| Crystal | Space group | Method | Result |
|---|---|---|---|
| ordered In₀.₅Ga₀.₅P₀.₅As₀.₅ | P3m1 | PBEsol | volume of the conventional unit cell 95.97 Å³; number of atoms in the cell 4 |
| BiPd₇Sm₈Sb₁₆ | I4̄m2 | r2SCAN | volume of the conventional unit cell 1576 Å³; number of atoms in the cell 64 |
| PbSiO₄ | Cmmm | PBEsol | volume of the conventional unit cell (Z = 2) 129.9 Å³ |
| Ti₃Na₂Cl₈ | C2/m | r²SCAN+U | volume of the conventional unit cell 637.5 Å³; number of formula units Z 2 |
| MgAg2GeS4 | I-4 | PBEsol+D3(BJ) | volume of the conventional unit cell (Z = 2) 338.5 Å³; volume per atom 21.16 Å³ |
| Zn₃Cu₂PdScHf₂ | Amm2 | SevenNet-0 (machine-learned potential) | volume of the conventional unit cell 297.9 Å³; number of formula units Z 2 |
| SnNb₈ | Fmmm | HSE06 | volume of the conventional unit cell (Z = 4) 654.8 Å³ |
| Tl3Zn2F7 | I4/mmm | r2SCAN | volume of the conventional unit cell (24 atoms) 375.4 Å³ |
| YKCs₂Br₆ | Fm3̄m | r²SCAN0 | volume of the conventional unit cell (Z = 4) 1626 Å³ |
| NbSn₂Te₆ | P2/m | r²SCAN+rVV10 | volume of the conventional unit cell 564.3 Å³; number of atoms in the cell 18; volume per atom 31.35 Å³ |
| Cd₃ZnY₂Mg | Cm | r2SCAN | volume of the conventional unit cell (14 atoms) 323.9 Å³ |
| 3C-Ag | - | PBE | volume of the conventional unit cell 71.40 Å³; number of atoms in the cell 4; volume per atom 17.85 Å³ |